Calculated properties

- Sn4Po3Te in Pm-3m: r2SCAN shear modulus μ 28 GPa, Young's modulus E 70 GPa
- rhombohedral dinickel trioxide (Ni2O3) in R-3, no. 148: r2SCAN magnetic moment 0.00 μB/atom
- fluorite-type strontium difluoride, at 10 GPa: PBEsol (remark: without LO-TO splitting) maximum zone-center phonon frequency (no LO-TO splitting) 338 cm-1 [observed: SrF2 (fluorite, Fm-3m) at ambient pressure: highest zone-centre phonon = 383 cm⁻¹ (300 K)]
- monoclinic LiMoF4 in P2/c, no. 13: r2SCAN+U density ρ 4.24 g/cc